orthorhombic ZnRhF7 (Imma) | DFT (PBE) | volume of the unit cell 620.3 Å³ | number of formula units Z 4 | volume per atom 17.23 Å³
cubic GaBF4 (P213) | r2SCAN meta-GGA | volume of the unit cell 350.2 Å³ | number of atoms in the cell 24
rhombohedral ScGe3O6H3 (R3m) | MACE-MPA-0 (machine-learned potential) | cell volume (hexagonal axes) 550.4 Å³ | number of formula units Z 3
Ag2SbAsSe4 (Imma) | N12 | volume of the unit cell 703.9 Å³ | number of atoms in the cell 32
rhombohedral LaCoH6 (R-3m) | r2SCAN meta-GGA | unit cell volume (hexagonal axes) 202.1 Å³ | number of atoms in the cell 24
TiHfGe2Si2 (C2) | PET-OMAD-S (machine-learned potential) | unit cell volume 187.9 Å³ | number of atoms in the cell 12
Na3AgTe (P63/m) | DFT (PBEsol) | unit-cell volume 287.9 Å³ | number of formula units Z 2 | volume per atom 28.79 Å³
orthorhombic RbSrCuC4 (Pmm2) | HSE06 hybrid DFT | cell volume V 138.1 Å³ | number of atoms in the cell 7
tetragonal TiRhPtAu (I-4m2) | r2SCAN meta-GGA | unit cell volume 122.1 Å³ | number of atoms in the cell 8
trigonal TiSbTe4 (P3) | r2SCAN+rVV10 | volume of the unit cell 2231 Å³ | number of formula units Z 12
Pr8Ru4O19 (P-4) | r2SCAN meta-GGA | cell volume V (31 atoms) 452.3 Å³
orthorhombic MgVO3 (Cmcm) | r2SCAN+U | unit cell volume 277.8 Å³ | number of atoms in the cell 20 | volume per atom 13.89 Å³